First-principles data

## Sn2PdHf6 (#189)
r2SCAN meta-GGA results
bulk modulus B: 130 GPa

## SnPtHf6 (#147)
PET-MAD-S 1.6 (machine-learned potential) results
bulk modulus B: 112 GPa

## GaPdSc (#189)
r2SCAN meta-GGA results
bulk modulus B: 117 GPa

## Al3Ga2Zn3 (#71)
r2SCAN meta-GGA results
bulk modulus B: 81 GPa

## Cr2SrO4 (#59)
r2SCAN+U results
bulk modulus B: 135 GPa

## Li2C2O2N8·4H2O (#2)
r2SCAN+rVV10 results
bulk modulus B: 29 GPa

## CrTi3Sb2(PO4)6 (P1)
r2SCAN+U results
bulk modulus B: 48 GPa

## Ru3Si2B2 (#65)
PET-MAD-S 1.6 (machine-learned potential) results
bulk modulus B: 249 GPa